- Hf4SnAsN2 [#187]: DFT (r2SCAN) ε2^inter(3 eV) 15, ε2^inter(5 eV) 8.9